Computed values

- Cd-Au-Sn compound CdAuSn (#216): revTPSS unit-cell volume 276.4 Å³, number of atoms in the cell 12
- LaAgTa2O7 (I-4m2): r2SCAN meta-GGA volume of the conventional unit cell (22 atoms) 324.5 Å³
- Cd3Se2Te (P3m1): r2SCAN meta-GGA unit cell volume (6 atoms) 185.4 Å³
- HfOS (#198): MACE-MPA-0 (machine-learned potential) unit-cell volume (12 atoms) 183.5 Å³
- Pb6TeSe2S3 (C2/m): DFT (PBEsol) cell volume V (24 atoms) 667.9 Å³
- SeS$_{2}$ (#166): rev-vdW-DF2 unit cell volume (hexagonal axes, 9 atoms) 192.6 Å³
- tantalum aluminum carbide (Ta$_{4}$AlC$_{3}$) (#194): MS2 cell volume (Z = 2) 201.0 Å³
- AlGaS$_{2}$Se (#8): HSE06 hybrid DFT cell volume V 231.7 Å³, number of atoms in the cell 10